DFT results

Formula  Space group  Case  Functional  Remark  Result
Cu$_{5}$Pt$_{7}$  C2/m, no. 12  (010) slab, t$_{film}$ = 4.0 Å  DFT-HSE06  -  density of states within about 0.2 eV of the Fermi level 0.487 states/eV per atom
AlYBa$_{2}$O$_{5}$  P2$_{1}$/c, no. 14  temperature: 300  Boltzmann equation in the hybrid HSE06  -  mean lattice thermal conductivity at 300 K by the Boltzmann equation in HSE06 1.88 W/(m K); lattice thermal conductivity in its worst direction at 300 K by the Boltzmann equation in HSE06 1.65 W/(m K); ratio of the best direction's lattice thermal conductivity to the worst's at 300 K by the Boltzmann equation in HSE06 1.34; mean width of the phonons, as a share of their frequency, at 300 K by the Boltzmann equation in HSE06 3.75 %; share of the lattice thermal conductivity that is tunnelling between modes at 300 K by the Boltzmann equation in HSE06 25.11 %
Sr2AgZn3Ge4  P-4m2  -  DFT-r2SCAN  -  electrons per atom (filled shells, Ge 4p) 3.7; band centre from the Fermi level (filled shells, Ge 4p) -2.64 eV
AlFe$_{3}$Er$_{2}$  R$\bar{3}$m, no. 166  (10$\bar{1}$7) slab  DFT-r2SCAN  -  surface energy 1.7 J/m²
skippenite (Bi$_{2}$Se$_{2}$Te)  R$\bar{3}$m, no. 166  +1.2% strain applied along the [0001] axis  HSE06+D3  -  onset of strong absorption (10 per μm) 1.839 eV; reflectance at 589 nm 52.97 %; refractive index at 589 nm 5.914; extinction coefficient at 589 nm 1.580; refractive index at 193 nm 0.913; extinction coefficient at 193 nm 1.611
Li2HgSiS3Se  Cm  -  DFT (LDA)  doubtful: it includes the strain energy of another functional's geometry  formation energy -0.9 eV per atom
VRb$_{2}$Cl$_{4}$F$_{2}$  C2/m, no. 12  -  r²SCAN+U+rVV10  -  energy above hull 0.0 meV/atom; density 3.05 g/cm³
Sn$_{4}$SbTe$_{2}$S  P2/m, no. 10  -  r²SCAN+rVV10  -  mean Bader basin volume (Sn) 24.6 Å³; mean Bader basin volume (Sb) 32.2 Å³; mean Bader basin volume (Te) 35.8 Å³; mean Bader basin volume (S) 27.3 Å³
Mo5Re24  I-43m  -  DFT-r2SCAN  -  volume 15 Å³ per atom
CuGaSeS  I212121  -  DFT-r2SCAN  -  band centre from the valence band top (filled shells, Se 4p) -3.80 eV; electrons per atom (filled shells, S 3p) 4.7; band centre from the valence band top (filled shells, S 3p) -4.39 eV
MnCl$_{3}$F$_{4}$  P$\bar{1}$, no. 2  -  r²SCAN+rVV10  -  mean Bader charge (Mn) 2.17 e; mean Bader charge (Cl) 0.09 e; mean Bader charge (F) -0.61 e
C5H7Cl2N5O  Pnma  -  r²SCAN+rVV10  -  electron mass (along a) 1.4 m_e; electron mass (along b) 6.4 m_e; electron mass (along c) 16 m_e
Al$_{2}$Mg$_{2}$S$_{2}$Se$_{3}$  P$\bar{3}$m1, no. 164  -  r²SCAN+D3(BJ)  -  lowest optical phonon at the zone centre (negative if imaginary) 39.92 cm⁻¹
BiCaO$_{3}$  R3, no. 146  -  DFT-r2SCAN  -  hole mass (in the ab plane) 2.5 m_e; hole mass (along c) 1.1 m_e
Rh$_{2}$Sc$_{4}$Y  P2$_{1}$/m, no. 11  -  DFT-r2SCAN  -  states at the Fermi level 0.99 per eV per atom
Cu$_{2}$AuS$_{2}$  I4/mmm, no. 139  -  PET-OMat-S (machine-learned potential)  -  volume 18 Å³ per atom